Computed values

formula  symmetry  theory  remark  result
AgHg₂AlTe₄  I4̄2m, #121  HSE06+SOC  -  undoped conductivity over relaxation time (600 K) 0.0027 ×10¹⁸ per Ω m s; undoped conductivity over relaxation time (900 K) 0.051 ×10¹⁸ per Ω m s
BaLaAgSe3  Cmcm  r²SCAN+SOC  -  undoped conductivity over relaxation time (900 K) 6.7e-05 ×10¹⁸ per Ω m s
BaTiN2  P4/nmm  r²SCAN+SOC  The undoped crystal's own electrons and holes change the coefficient by 10 μV/K or more up to 10¹⁸ per cm³ at 900 K, and the second set's often at heavier doping and lower temperature too. Those values hang on the gap, and on giving electrons and holes the same relaxation time. r2SCAN usually makes a gap too narrow. HSE06 gives these bands a gap of 1.74 eV  undoped conductivity over relaxation time (a, 600 K) 0.0019 ×10¹⁸ per Ω m s; undoped conductivity over relaxation time (a, 900 K) 0.073 ×10¹⁸ per Ω m s
Cu₂CdSiSeS₃  Cm, #8  r²SCAN+SOC  The undoped crystal's own electrons and holes change the coefficient by 10 μV/K or more up to 10¹⁸ per cm³ at 900 K, and the second set's often at heavier doping and lower temperature too. Those values hang on the gap, and on giving electrons and holes the same relaxation time. r2SCAN usually makes a gap too narrow. HSE06 gives these bands a gap of 2.08 eV  undoped conductivity over relaxation time (900 K) 0.0047 ×10¹⁸ per Ω m s
Cu₂ZnSnSeS₃  P1, #1  r²SCAN+SOC  The undoped crystal's own electrons and holes change the coefficient by 10 μV/K or more up to 10¹⁹ per cm³ at 600 K and up to 10¹⁹ at 900 K, and the second set's often at heavier doping and lower temperature too. Those values, of which some even have their sign reversed, hang on the gap, and on giving electrons and holes the same relaxation time. r2SCAN usually makes a gap too narrow. HSE06 gives these bands a gap of 1.16 eV  undoped conductivity over relaxation time (third, 300 K) 0.00083 ×10¹⁸ per Ω m s; undoped conductivity over relaxation time (third, 600 K) 0.10 ×10¹⁸ per Ω m s; undoped conductivity over relaxation time (third, 900 K) 0.60 ×10¹⁸ per Ω m s
La₂Zn₆Ge₃  P6̄2m, #189  HSE06+SOC  -  undoped conductivity over relaxation time (a, 300 K) 42 ×10¹⁸ per Ω m s; undoped conductivity over relaxation time (a, 600 K) 44 ×10¹⁸ per Ω m s; undoped conductivity over relaxation time (a, 900 K) 48 ×10¹⁸ per Ω m s; undoped conductivity over relaxation time (c, 300 K) 58 ×10¹⁸ per Ω m s; undoped conductivity over relaxation time (c, 600 K) 63 ×10¹⁸ per Ω m s; undoped conductivity over relaxation time (c, 900 K) 71 ×10¹⁸ per Ω m s
chalcopyrite GaAlP₂  -  r²SCAN+SOC  -  undoped conductivity over relaxation time (a, 900 K) 0.00010 ×10¹⁸ per Ω m s; undoped conductivity over relaxation time (c, 900 K) 0.00010 ×10¹⁸ per Ω m s
Sc₄OsCl₄  C2/c, #15  r²SCAN+SOC  The undoped crystal's own electrons and holes change the coefficient by 10 μV/K or more up to 10¹⁸ per cm³ at 600 K and up to 10²⁰ at 900 K, and the second set's often at heavier doping and lower temperature too. Those values hang on the gap, and on giving electrons and holes the same relaxation time. r2SCAN usually makes a gap too narrow. HSE06 gives these bands a gap of 1.30 eV  undoped conductivity over relaxation time (best conducting, 600 K) 0.020 ×10¹⁸ per Ω m s; undoped conductivity over relaxation time (best conducting, 900 K) 0.33 ×10¹⁸ per Ω m s; undoped conductivity over relaxation time (second, 600 K) 0.0029 ×10¹⁸ per Ω m s; undoped conductivity over relaxation time (second, 900 K) 0.039 ×10¹⁸ per Ω m s; undoped conductivity over relaxation time (third, 600 K) 0.0026 ×10¹⁸ per Ω m s
Ag₂HgSiTeS₃  Cm, #8  HSE06+SOC  -  undoped conductivity over relaxation time (600 K) 0.00012 ×10¹⁸ per Ω m s; undoped conductivity over relaxation time (900 K) 0.0077 ×10¹⁸ per Ω m s
BiInS₂  C2/c, #15  HSE06+SOC  -  undoped conductivity over relaxation time (300 K) 260 ×10¹⁸ per Ω m s; undoped conductivity over relaxation time (600 K) 260 ×10¹⁸ per Ω m s; undoped conductivity over relaxation time (900 K) 260 ×10¹⁸ per Ω m s
AgAsSe₂  R3̄m, #166  r²SCAN+SOC  The undoped crystal's own electrons and holes change the coefficient by 10 μV/K or more up to 10¹⁹ per cm³ at 300 K, up to 10²⁰ at 600 K and up to 10²⁰ at 900 K, and the second set's often at heavier doping and lower temperature too. Those values, of which some even have their sign reversed, hang on the gap, and on giving electrons and holes the same relaxation time. r2SCAN usually makes a gap too narrow. HSE06 gives these bands a gap of 0.36 eV  undoped conductivity over relaxation time (a, 300 K) 1.2 ×10¹⁸ per Ω m s; undoped conductivity over relaxation time (a, 600 K) 10 ×10¹⁸ per Ω m s; undoped conductivity over relaxation time (a, 900 K) 28 ×10¹⁸ per Ω m s; undoped conductivity over relaxation time (c, 300 K) 0.73 ×10¹⁸ per Ω m s; undoped conductivity over relaxation time (c, 600 K) 6.9 ×10¹⁸ per Ω m s; undoped conductivity over relaxation time (c, 900 K) 19 ×10¹⁸ per Ω m s
InF  P4/nmm, #129  r²SCAN+SOC  The undoped crystal's own electrons and holes change the coefficient by 10 μV/K or more up to 10²¹ per cm³ at 300 K, up to 10²¹ at 600 K and up to 10²¹ at 900 K, and the second set's often at heavier doping and lower temperature too. Those values, of which some even have their sign reversed, hang on the overlap, and on giving electrons and holes the same relaxation time. r2SCAN can close a real gap. HSE06 gives these bands no gap  undoped conductivity over relaxation time (300 K) 110 ×10¹⁸ per Ω m s; undoped conductivity over relaxation time (600 K) 110 ×10¹⁸ per Ω m s; undoped conductivity over relaxation time (900 K) 110 ×10¹⁸ per Ω m s